crystal	symmetry	case	experiment	functional	remark	result
CuZrTiO5	P212121	-	-	r²SCAN	-	Pugh's ratio B/G 2.37; longitudinal elastic wave velocity (v_l) 6.80 km s⁻¹; transverse wave speed c_T 3.54 km s⁻¹; mean sound velocity v_m 3.96 km s⁻¹; θ_D 528 K; minimum lattice thermal conductivity κ_min 1.6 W/(m·K)
Al34(NH)4(NH2)N31	Cm	N vacancy	-	the study of a defect in HSE06 (on r2SCAN's structures)	-	E_C − E_D (HSE06) 1.84 eV; depth of the deepest anion vacancy level from the nearest band edge (HSE06) 1.84 eV
NiPt2Cu	P4/mmm	-	-	r²SCAN	-	interband ε_2 averaged over 800–2500 nm 47
(100)-oriented SrBi₄Ti₄O₁₅ surface	Cmcm, No. 63	-	-	r²SCAN	perhaps lowered by a distortion	E_surf 0.96 J m⁻²
orthorhombic KClO₄	-	-	band gap = 6.0 eV (approximate value)	HSE	-	calculated smallest direct gap 8.04 eV
(110)-oriented Sc₂Rh₅GaB₂ surface	P4/mbm, No. 127	top layer 2 Ga, then ScRh₂ and, on the other side, top layer ScRh₂, then B	-	r²SCAN	-	mean surface energy γ 2.29 J m⁻²; average isotropic surface stress (positive = tensile) 1.8 N/m
ordered Sn₀.₂₅Ge₀.₇₅	C2/m, No. 12	neutral antisite tin on the germanium sublattice (SnGe) (site 6 of 6), 32-atom host supercell	-	HSE	-	calculated HOMO-LUMO energy gap ΔE_HL 0.080 eV
NiTiF₈	Cmm2, No. 35	treated as non-magnetic	-	r2SCAN+rVV10	-	ΔE_f -2.61 eV/atom